First-principles data

Formula	Symmetry	System	Theory	Result	measured
CGe4Sn3	P3m1	neutral C monovacancy (VC), 32-atom simulation cell	LDA	density of states within about 0.4 eV of the Fermi level 0.242 states/eV per atom	-
MnFe2F9	C2/c	-	HSE06	mean altermagnetic splitting in HSE06 0.053 eV	-
STeZn2	P-4m2	-	HSE06	theoretical least direct gap 1.91 eV; theoretical band gap with spin-orbit coupling 1.66 eV; theoretical least direct gap with spin-orbit coupling 1.66 eV	ZnS0.5Te0.5 (alloy): band gap 2.36 eV
Ge9Si	I-4m2	uniaxial [110] strain of +1.6%, laterally clamped	GGA-PBEsol	energy relative to the unstrained cell 2.140 meV/atom; uniaxial stress, positive in tension 1.886 GPa	-
GeMg2N4Sn	Pmn21	evaluated at temperature T = 600 K	r²SCAN	median free path (heat carriers) 130 nm; median speed (heat carriers) 3.7 km/s; median lifetime (heat carriers) 32 ps	-
NaOPaSe2	Cmcm	-	HSE06	theoretical least direct gap 1.72 eV; theoretical band gap with spin-orbit coupling 1.57 eV; theoretical least direct gap with spin-orbit coupling 1.57 eV	-
Ca3S4Sr	Cmmm	-	GGA-PBEsol	formation energy -2.21 eV per atom	-
(10-11) Al2Pd3Sr surface	P6/mmm	terminated by half a layer of Al, with SrPd2 beneath	r²SCAN	work function 3.54 eV	-
RbS2Y	R-3m	interstitial Rb (Rb(i))	DD-RSH-CAM	transition level above valence band (+1/0) 4.00 eV; transition level below conduction band (+1/0) 0.07 eV	-
P2ScTi2Zr	I4mm	-	r²SCAN	theoretical band gap 0.00 eV	-
LiN3Si2	Imm2	-	r²SCAN	bulk modulus 167 GPa	-
Bi2MoO10Te2	C2/c	-	r²SCAN+rVV10	electrons per atom (filled shells, Te 5s) 1.3; band centre from the valence band top (filled shells, Te 5s) -8.09 eV; electrons per atom (filled shells, Te 5p) 1.9; band centre from the valence band top (filled shells, Te 5p) -4.22 eV; electrons per atom (filled shells, O 2p) 4.9; band centre from the valence band top (filled shells, O 2p) -2.82 eV	-